DFT results

| Crystal | Space group | Theory | Remark | Magnetic moment [μB per formula unit] |
|---|---|---|---|---|
| NiCoFe₂B₄ | Pm | revTPSS | another spin order may be lower | 1.36 |
| Co₄FeTa | F-43m | SCAN+rVV10 | another spin order may be lower | 8.34 |
| IrSiTe | P21/c | HSEsol | - | 0.00 |
| Mg16NiAl12 | R3m | PBE | - | 0.00 |
| GaZnKF₆ | P312 | r2SCAN | - | 0.00 |
| Mn₁₆Si₁₅O₄₈P | P1 | r²SCAN+U | the magnetic order is undecided | 0.03 |
| AuHgNaO₂ | Cc | r2SCAN | - | 0.00 |
| CrMn₂Si | I4/mmm | PBEsol+SOC | doubtful; another spin order may be lower | 1.12 |